Simulation summary

DFT (r2SCAN) run on hexagonal BaCuSi (space group P6_3/mmc) finished: density = 5.04 g/cm³, energy above competing phases = 70 meV/atom, cohesive energy = 3.84 eV/atom, states at Fermi level = 0.66 per eV per atom
r2SCAN+rVV10 run on melt-quenched amorphous (TiO2)0.497(SiO2)0.373(Ta2O5)0.13 (remark: a learned potential made the glass) finished: density = 4.22 g/cm³
r2SCAN+rVV10 run on rhombohedral Y2GeTe4 (space group R-3m) finished: density = 5.59 g/cm³, energy above competing phases = 97 meV/atom, cohesive energy = 4.38 eV/atom
r2SCAN+rVV10 run on rhombohedral BaIn2O4 (space group R-3m) finished: density = 5.992 g/cm³, mean distance to the nearest neighbour = 2.119 Å, lattice constant a = 3.843 Å, lattice constant c = 28.02 Å, mean distance from the Ba site to its 6 nearest neighbours = 2.632 Å
r2SCAN+D3(BJ) run on monoclinic La4AsPCl4 (space group C2/m) finished: density = 4.601 g/cm³, mean distance to the nearest neighbour = 2.948 Å, lattice constant a = 19.87 Å, lattice constant b = 4.260 Å, lattice constant c = 7.375 Å, β of the conventional cell = 111.8 °
r2SCAN+rVV10 run on melt-quenched amorphous (Ta2O5)0.584(Bi2O3)0.186(SiO2)0.23 (remark: a learned potential made the glass) finished: density = 7.153 g/cm³, Young's modulus = 76.237 GPa, mean coordination of the cations = 5.403, mean bond length = 2.001 Å, formation energy = -2.758 eV/atom
DFT (r2SCAN) run on a-Fe68Ti15B17 (at.%) (remark: a learned potential made the glass) finished: density = 6.861 g/cm³, mean coordination = 12.235, mean bond length = 2.533 Å, formation energy = -0.038 eV/atom
r2SCAN+rVV10 run on amorphous Si68Ca16P16 oxide (remark: a learned potential made the glass) finished: density = 2.359 g/cm³, Young's modulus = 56.260 GPa, mean coordination of the cations = 4.296, mean bond length = 1.766 Å, formation energy = -2.917 eV/atom